Simulation summary

At the r²SCAN level, B₃O₆Y in C2 shows a magnetic moment per formula unit of 0.00 μB.
At the r2SCAN+rVV10 level, Li5Ir2 in P4/mbm shows a total spin moment per formula unit of 0.00 μB.
At the GGA-PBE level, CrGaP in P6̄2m (remark: another spin order may be lower) shows a total magnetic moment of 0.88 μB per formula unit.
According to r²SCAN, F₆InLiMg in P312 has a magnetic moment per formula unit of 0.00 μB.